When FeAuO2 (space group P41212) is calculated with r2SCAN+U, the volume of the conventional unit cell is 252.6 Å³ and the number of formula units Z is 4.
We ran DFT (r2SCAN) on Mo3PdSe8 (space group R-3) and found that its cell volume (hexagonal axes) is 726.8 Å³, its number of atoms in the cell is 36 and its volume per atom is 20.19 Å³.
We ran r2SCAN+rVV10 on Bi<sub>24</sub>WSb<sub>7</sub>Te<sub>48</sub> (space group Cm, #8) and found that its unit cell volume (Z = 2) is 5683 Å³.
When K<sub>2</sub>RhPu<sub>3</sub>O<sub>12</sub> (space group P1, #1) is calculated with r2SCAN+U, the unit cell volume (Z = 1) is 314.1 Å³.
When LaMnIrP<sub>2</sub> (space group F222, #22) is calculated with DFT-PBEsol, the cell volume V (60 atoms) is 992.0 Å³.
When V<sub>2</sub>Ru (space group P-3m1, #164) is calculated with r2SCAN+rVV10, the unit-cell volume (Z = 2) is 78.52 Å³.
When rhombohedral TiF3 (space group R-3c) is calculated with r2SCAN+U, the unit cell volume (hexagonal axes, Z = 6) is 331.7 Å³ and the volume per atom is 13.82 Å³.
We ran GFN1-xTB (tight binding) on In<sub>3</sub>Ga<sub>3</sub>As<sub>2</sub>P<sub>4</sub> (space group Cm, #8) and found that its cell volume (Z = 2) is 583.3 Å³ and its volume per atom is 24.31 Å³.
When Ba<sub>2</sub>Cd(CN)<sub>6</sub> (space group C2, #5) is calculated with DFT (r2SCAN), the unit-cell volume is 636.6 Å³, the number of formula units Z is 2 and the volume per atom is 21.22 Å³.
When Na<sub>4</sub>Pu<sub>3</sub>HfS<sub>8</sub> (space group R-3m, #166) is calculated with DFT (r2SCAN), the unit cell volume (hexagonal axes, 48 atoms) is 1099 Å³ and the volume per atom is 22.89 Å³.
We ran DFT (r2SCAN) on Cs<sub>2</sub>HgI<sub>4</sub> (space group P2<sub>1</sub>/m, #11) and found that its unit cell volume is 706.2 Å³, its number of formula units Z is 2 and its volume per atom is 50.44 Å³.
We ran PET-OMat-S (machine-learned potential) on ordered ZrTa<sub>0.5</sub>Nb<sub>0.5</sub>N<sub>2</sub> (space group P-6m2, #187) and found that its unit cell volume is 91.13 Å³ and its number of atoms in the cell is 8.
We ran PET-OMAD-S (machine-learned potential) on LiBeP (space group P4/nmm, #129) and found that its volume of the unit cell (6 atoms) is 76.54 Å³.
When PtZn3 (space group Cm) is calculated with DFT (r2SCAN), the volume of the conventional unit cell is 1493 Å³ and the number of atoms in the cell is 104.
We ran DFT (r2SCAN) on Ti<sub>2</sub>PdPtCu<sub>2</sub>Al<sub>2</sub> (space group P-4m2, #115) and found that its unit cell volume is 114.1 Å³ and its number of formula units Z is 1.
When Bi2Te3 (space group R-3m) is calculated with PBEsol+D3(BJ), the unit cell volume (hexagonal axes, Z = 3) is 488.3 Å³.
When Ca<sub>5</sub>(BO<sub>3</sub>)<sub>3</sub>F (space group Cm, #8) is calculated with BLYP, the unit cell volume is 476.3 Å³ and the number of formula units Z is 2.
When MgNi<sub>2</sub>O<sub>3</sub>(O<sub>2</sub>) (space group Cmcm, #63) is calculated with DFT (r2SCAN), the cell volume is 408.0 Å³ and the number of atoms in the cell is 32.
We ran PET-OMAD-S (machine-learned potential) on TaSiAs (space group P4/nmm) and found that its volume of the conventional unit cell is 95.05 Å³ and its number of atoms in the cell is 6.
We ran DFT (r2SCAN) on K<sub>3</sub>VO<sub>4</sub> (space group Pmn2<sub>1</sub>, #31) and found that its unit-cell volume is 321.9 Å³ and its number of atoms in the cell is 16.
When Zr4CN2O (space group P2/m) is calculated with DFT (r2SCAN), the unit cell volume (8 atoms) is 98.77 Å³.
We ran AM05 on AgIn3 (space group P-3m1) and found that its volume of the conventional unit cell is 92.94 Å³ and its number of formula units Z is 1.
When β-CuAlO<sub>2</sub> is calculated with MACE-MPA-0 (machine-learned potential), the unit-cell volume (16 atoms) is 182.2 Å³.
We ran DFT-PBE on tetragonal WO<sub>3</sub> (space group P4/nmm, #129) and found that its cell volume (Z = 2) is 114.7 Å³ and its volume per atom is 14.34 Å³.
When W2NbC3 (space group Cm) is calculated with SevenNet-l3i5 (machine-learned potential), the unit cell volume (24 atoms) is 259.4 Å³.
When CaNi<sub>4</sub>Ga<sub>6</sub> (space group P-6m2, #187) is calculated with DFT (r2SCAN), the volume of the unit cell is 161.2 Å³, the number of atoms in the cell is 11 and the volume per atom is 14.66 Å³.
When ordered FeTe<sub>0.5</sub>Se<sub>0.5</sub>S (space group Pm, #6) is calculated with DFT (r2SCAN), the unit cell volume (6 atoms) is 98.44 Å³ and the volume per atom is 16.41 Å³.
When LaN<sub>2</sub> (space group Fm-3m, #225) is calculated with DFT-PBEsol, the conventional cell volume is 190.2 Å³ and the number of atoms in the cell is 12.
We ran hybrid DFT (HSE06) on Cd<sub>2</sub>MnPN<sub>4</sub> (space group Fmm2, #42) and found that its volume of the unit cell is 397.8 Å³, its number of formula units Z is 4 and its volume per atom is 12.43 Å³.
When cubic BaZrO<sub>3</sub> is calculated with SCAN+rVV10, the cell volume V is 73.74 Å³ and the number of formula units Z is 1.
When Ba<sub>4</sub>BiTe<sub>2</sub>Br (space group I4/mmm, #139) is calculated with DFT (r2SCAN), the volume of the unit cell is 700.1 Å³ and the number of formula units Z is 2.
We ran DFT (LDA) on Ti<sub>2</sub>TaBi (space group P4/mmm, #123) and found that its unit cell volume (Z = 1) is 71.20 Å³.